Simulation summary

Crystal & Space group & Case & Functional & Remark & Result & experimental value \\
\hline
Nb$_4$B$_7$ & No. 187 & - & DFT-r2SCAN & - & crystallographic density D$_x$ 6.85 g/cm^3; energy relative to the most stable decomposition products 25 meV/atom; crystal binding energy relative to isolated atoms 7.04 eV atom⁻¹; N(E$_F$) 0.21 per eV per atom & - \\
Heusler InCu$_2$Lu & - & - & DFT-PBEsol & - & mean density of states in a window of roughly ±0.2 eV centred on E$_F$ 0.334 states/eV per atom; avg. Fermi velocity v$_F$ 7.151 10⁵ m/s; Voigt–Reuss–Hill shear modulus 46.39 GPa; E$_{Hill}$ 121.2 GPa; elastic constant C$_{11}$ 143.5 GPa; elastic constant C$_{12}$ 84.64 GPa & - \\
Hg$_3$STe$_2$ & No. 119 & - & Stillinger-Weber (force field) & - & mean atomic volume 30.6 Å³ per atom & - \\
Nb$_2$LiNaBr$_{12}$ & No. 7 & freestanding sheet, 2 layers & r²SCAN+rVV10 & - & cleavage energy E$_{cl}$ 0.27 J/m² & - \\
GaSr$_2$SbO$_6$ & No. 225 & - & DFT-PBEsol & - & mean atomic volume 12.2 Å³ per atom & - \\
Sc$_2$CBr$_2$ & No. 166 & - & r²SCAN+rVV10 & - & energy cost of exfoliation per unit area (ΔE$_{exf}$) 16.5 meV/Å²; exfoliation energy without dispersion correction 2.3 meV/Å² & - \\
RuIr & P-3m1 & - & DFT-PBEsol & - & B$_0$ 371 GPa & - \\
Au$_2$PtTh$_6$ & No. 189 & - & DFT-r2SCAN & - & mean atomic volume 27.5 Å³ per atom & - \\
Ga3As2Sb & Imm2 & +1.5% biaxial strain in the (001) plane, other dimensions held & PET-OMat-S (machine-learned potential) & - & strain energy 4.271 meV/atom; average in-plane normal stress (+ tensile, − compressive) 1.714 GPa & - \\
NaAu & Fd-3m & - & DFT-PBEsol & doubtful & electron-phonon resistivity at 300 K 16.3 micro-ohm cm & - \\
InScN$_2$ & No. 156 & - & DFT-PBEsol & - & formation energy per atom -0.89 eV atom⁻¹ & - \\
Pt$_2$Hf$_2$SSe$_7$ & No. 156 & - & PBE+D3(BJ) & - & formation energy per atom -0.88 eV atom⁻¹ & - \\
orthorhombic PaRhGa2 & Cmcm & - & DFT-PBEsol & - & electron-phonon resistivity at 300 K 50.7 micro-ohm cm & - \\
rock-salt silver bromide & - & - & DD-r²SCANH with spin-orbit coupling & - & theoretical E$_g$ 2.60 eV & band gap 2.68 eV (indirect) \\
TiThB$_4$ & No. 65 & - & DFT-PBE & - & crystallographic density D$_x$ 7.84 g/cm^3; energy relative to the most stable decomposition products 98 meV/atom; crystal binding energy relative to isolated atoms 6.79 eV atom⁻¹; N(E$_F$) 0.24 per eV per atom & - \\
Li$_2$GeTe$_2$ & No. 8 & no spin & r²SCAN+rVV10 & - & mean atomic volume 24.6 Å³ per atom & - \\
cubic strontium fluoride & No. 225 & +1.5% biaxial strain in the (110) plane & HSE06@PBE & - & theoretical E$_g$ 8.99 eV & - \\
CrLi$_2$O$_3$ & No. 8 & - & r²SCAN+U & - & theoretical E$_g$ 3.04 eV & - \\
RbUSe2 & R-3m & - & DFT-PBE & - & magnetic moment 0.75 μB/atom & - \\
PaCBr & Pmmn & - & r²SCAN+rVV10 & - & crystallographic density D$_x$ 7.06 g/cm^3; crystal binding energy relative to isolated atoms 6.38 eV atom⁻¹ & - \\
VRh$_2$CrO$_6$ & No. 146 & - & r²SCAN+U & - & formation energy per atom -1.72 eV atom⁻¹ & - \\
Pb$_3$Zr$_5$Se & No. 193 & - & DFT-r2SCAN & - & formation energy per atom -0.68 eV atom⁻¹ & - \\
AlB & No. 194 & - & r²SCAN+rVV10 & - & crystallographic density D$_x$ 2.98 g/cm^3; energy relative to the most stable decomposition products 61 meV/atom; crystal binding energy relative to isolated atoms 5.01 eV atom⁻¹; N(E$_F$) 0.19 per eV per atom & - \\
CrRb$_2$Br$_4$ & No. 14 & - & r²SCAN+rVV10 & - & crystallographic density D$_x$ 3.77 g/cm^3; energy relative to the most stable decomposition products 40 meV/atom; crystal binding energy relative to isolated atoms 3.17 eV atom⁻¹ & - \\
CsMgPo3 & Cmcm & - & r²SCAN+rVV10 & - & spectral width of the transparent region above the lowest plasmon frequency 0.22 eV; width of the photon-energy interval showing hyperbolic behaviour 2.05 eV; CIELAB chroma 18; L* value 83; colour coordinate a* -5; CIELAB yellow-blue coordinate b* 18 & - \\
BiMoN3 & P4mm & sheet, 2 layers & rev-vdW-DF2 & - & cleavage energy E$_{cl}$ 2.72 J/m² & - \\
Pb2MgWO6 & Fm-3m & on the lattice of Ba2MgWO6 & DFT-r2SCAN & doubtful & reciprocal of the direction-averaged inverse hole effective mass 0.816 m_e & - \\
Σ5(310) Co bicrystal with B and Ta at the boundary & - & - & VASP (PBEsol) & - & grain boundary energy -0.979 J/m²; separation work 6.02 J/m²; GB expansion δz 1.11 Å & - \\
AgIrMoW & No. 25 & - & PET-OMat-S (machine-learned potential) & without LO-TO splitting & highest optical phonon frequency at Γ 232 1/cm & - \\
AlCuTi$_2$ & No. 123 & - & DFT-PBEsol & - & B$_0$ 131 GPa & - \\
SnCu$_4$P$_{10}$ & No. 160 & temperature: 300 & Boltzmann equation in PET-MAD, on a structure that the potential relaxed and DFT didn't & - & proportion of lattice thermal conductivity due to interband phonon tunnelling at 300 K (Boltzmann transport, machine-learned interatomic potential) 6 %; 4ph share of the total scattering rate of heat-carrying phonons at 300 K (phonon BTE with an ML potential) 18 %; phonon mean-free-path at a normalised accumulated thermal conductivity of 0.5 at 300 K (Peierls–Boltzmann equation, ML interatomic potential) 9.6 nm & - \\
CsSb$_2$I$_7$ & No. 42 & - & r²SCAN+rVV10 & - & mean atomic volume 43.8 Å³ per atom & - \\